{"compound": "Cs2GeBr2Cl4", "space_group": "I4/mmm", "method": "r2SCAN+rVV10", "G [GPa]": 8.4, "modulus of elasticity [GPa]": 21.3, "Poisson's ratio ν": 0.27, "density [g/cc]": 3.88, "bulk modulus under hydrostatic loading [GPa]": 15.5, "universal anisotropy index A^U": 0.68}
{"compound": "Zn4Pd5Mn", "space_group": "P4/mmm", "method": "r2SCAN meta-GGA", "G [GPa]": 64.7, "modulus of elasticity [GPa]": 171, "Poisson's ratio ν": 0.32, "density [g/cc]": 9.99, "bulk modulus under hydrostatic loading [GPa]": 157, "universal anisotropy index A^U": 0.78}
{"compound": "MgZnNiO3", "space_group": "P3m1", "method": "r2SCAN meta-GGA", "G [GPa]": 96, "modulus of elasticity [GPa]": 248}
{"compound": "AgBS2", "space_group": "P21", "method": "r2SCAN meta-GGA", "G [GPa]": 13.1, "modulus of elasticity [GPa]": 35.0, "Poisson's ratio ν": 0.34, "density [g/cc]": 3.96, "bulk modulus under hydrostatic loading [GPa]": 31.3, "universal anisotropy index A^U": 3.6}
{"compound": "SrCoAuP", "space_group": "P4/nmm", "method": "r2SCAN meta-GGA", "G [GPa]": 36.7, "modulus of elasticity [GPa]": 95.5, "Poisson's ratio ν": 0.30, "density [g/cc]": 7.86, "bulk modulus under hydrostatic loading [GPa]": 79.3, "universal anisotropy index A^U": 1.2}
{"compound": "AuSb2", "space_group": "P-3m1", "method": "r2SCAN+rVV10", "G [GPa]": 24.6, "modulus of elasticity [GPa]": 66.5, "Poisson's ratio ν": 0.35, "density [g/cc]": 9.96, "bulk modulus under hydrostatic loading [GPa]": 74.8, "universal anisotropy index A^U": 3.8, "measured": "AuSb2 (aurostibite, Pa-3): density = 9.98 g/cm³ (synthetic)"}
{"compound": "Ir2TbB2", "space_group": "Fddd", "method": "r2SCAN meta-GGA", "G [GPa]": 51.3, "modulus of elasticity [GPa]": 142, "Poisson's ratio ν": 0.39, "density [g/cc]": 12.9, "bulk modulus under hydrostatic loading [GPa]": 210, "universal anisotropy index A^U": 4.0}
{"compound": "Bi2SrS4", "space_group": "Pnma", "method": "r2SCAN+rVV10", "G [GPa]": 22.1, "modulus of elasticity [GPa]": 57.4, "Poisson's ratio ν": 0.30, "density [g/cc]": 5.86, "bulk modulus under hydrostatic loading [GPa]": 42.7, "universal anisotropy index A^U": 1.0}